DFT results

According to PBE, hexagonal Ta3W2Si3 in P63/mcm has a density of 13.32 g/cm³, an energy above competing phases of 60 meV/atom, a cohesive energy of 7.24 eV/atom and a states at Fermi level of 0.67 per eV per atom.
According to r²SCAN+rVV10, cubic sodium tantalate has a density of 6.85 g/cm³, an energy above competing phases of 30 meV/atom and a cohesive energy of 6.51 eV/atom. Experiment gives NaTaO3 (Pnma) a density of 7.127 g/cm³ (single crystal).
According to r²SCAN+rVV10, monoclinic Ni2Ta5Se12 in C2/m has a density of 7.73 g/cm³, an energy above competing phases of 15 meV/atom, a cohesive energy of 5.25 eV/atom and a states at Fermi level of 0.26 per eV per atom.
At the PBEsol level, tetragonal TiNbAl2 in I-4m2 shows a density of 4.996 g/cm³, a mean distance to the nearest neighbour of 2.723 Å, a lattice constant a of 3.851 Å, a lattice constant c of 8.731 Å and a mean distance from the Nb site to its 12 nearest neighbours of 2.848 Å.
According to r²SCAN, K2VBr2F4 in I4/mmm has a density of 3.02 g/cm³, an energy above competing phases of -14 meV/atom and a cohesive energy of 4.05 eV/atom.
According to r²SCAN+rVV10, hexagonal NaSnN in P63mc has a density of 5.01 g/cm³, an energy above competing phases of -24 meV/atom and a cohesive energy of 3.36 eV/atom.
According to r²SCAN, cubic Co7Zn in Im-3m has a density of 8.87 g/cm³, a cohesive energy of 4.31 eV/atom and a states at Fermi level of 0.64 per eV per atom.
At the r²SCAN level, USi in Imma (no spin) shows a density of 12.28 g/cm³, a cohesive energy of 5.44 eV/atom and a states at Fermi level of 1.273 per eV per atom. When USi (ζ, orthorhombic, Pnma) is measured, the density is 10.4 g/cm³.
At the r²SCAN+rVV10 level, monoclinic InPaO4 in C2/c shows a density of 8.89 g/cm³ and a cohesive energy of 6.55 eV/atom.
At the r²SCAN level, cubic Ra2TaMoO6 in Fm-3m shows a density of 9.60 g/cm³, an energy above competing phases of 1 meV/atom and a cohesive energy of 6.24 eV/atom.
According to r²SCAN+rVV10, orthorhombic BiBeCl5 in Cmcm has a density of 3.47 g/cm³, an energy above competing phases of 70 meV/atom and a cohesive energy of 3.21 eV/atom.
At the r²SCAN+rVV10 level, orthorhombic ScGeSi in Cmcm shows a density of 4.63 g/cm³, an energy above competing phases of 61 meV/atom, a cohesive energy of 4.92 eV/atom and a states at Fermi level of 0.37 per eV per atom.
At the r²SCAN+rVV10 level, monoclinic K2Cu2ThS4 in C2/m shows a density of 4.60 g/cm³, an energy above competing phases of 0 meV/atom and a cohesive energy of 4.62 eV/atom.
According to r²SCAN, RhSn in P21/c has a density of 10.71 g/cm³, an energy above competing phases of 57 meV/atom, a cohesive energy of 4.78 eV/atom and a states at Fermi level of 0.26 per eV per atom.
According to PBE, orthorhombic LiNi2Cl6 in Fdd2 has a density of 2.93 g/cm³, an energy above competing phases of 36 meV/atom and a cohesive energy of 3.03 eV/atom.
At the r²SCAN+rVV10 level, (NH4)2B4O7·2H2O in Fdd2 shows a density of 1.66 g/cm³, an energy above competing phases of 5 meV/atom and a cohesive energy of 4.74 eV/atom.
According to r²SCAN+rVV10, rhombohedral Sn3Se2Br2 in R-3m has a density of 5.37 g/cm³, an energy above competing phases of 59 meV/atom and a cohesive energy of 3.25 eV/atom.
At the r²SCAN level, trigonal EuMgMo2N4 in P-3m1 shows a density of 8.13 g/cm³, a cohesive energy of 5.26 eV/atom and a states at Fermi level of 0.07 per eV per atom.
According to r²SCAN+rVV10, Cs2AgPS4 in I-4 has a density of 3.85 g/cm³ and a cohesive energy of 3.46 eV/atom.
According to r²SCAN, Cs2Nb3TcO12 in P21 has a density of 4.83 g/cm³, an energy above competing phases of 36 meV/atom and a cohesive energy of 5.88 eV/atom.
At the r²SCAN+rVV10 level, monoclinic potassium trichloride in C2/m shows a density of 1.92 g/cm³, an energy above competing phases of 50 meV/atom and a cohesive energy of 2.45 eV/atom.
At the r²SCAN level, hexagonal HoAu3 in P63/mmc shows a density of 15.96 g/cm³, an energy above competing phases of 43 meV/atom and a states at Fermi level of 0.39 per eV per atom.
At the r²SCAN level, trigonal Gd6N in P-31m shows a density of 7.75 g/cm³, an energy above competing phases of 8 meV/atom, a cohesive energy of 4.63 eV/atom and a states at Fermi level of 0.32 per eV per atom.
At the r²SCAN level, LuMnGa in P4/nmm shows a density of 8.53 g/cm³, a cohesive energy of 3.94 eV/atom and a states at Fermi level of 0.43 per eV per atom.